Computed values

r2SCAN+rVV10 gives amorphous Zr71Ta29 oxide (remark: a learned potential made the glass) a 300 K min. thermal conductivity (Cahill-Pohl) of 0.95 W/m-K, a glass-limit thermal conductivity from Cahill's formula for T ≫ ΘD of 1.1 W/m-K, a longitudinal wave velocity of 5.22 km s⁻¹ and a transverse sound velocity vt of 2.66 km s⁻¹.